Computed values

crystal; space group; functional; shear modulus [GPa]; Young's modulus [GPa]; Poisson ratio; density [g/cm³]; hydrostatic bulk modulus [GPa]; universal anisotropy index
Pb2RhF7; P21/c; r2SCAN; 19.0; 51.4; 0.35; 7.40; 57.8; 0.98
CaAu4Sn; F-43m, cubic; r2SCAN; 28.2; 77.4; 0.37; 12.7; 101; 0.51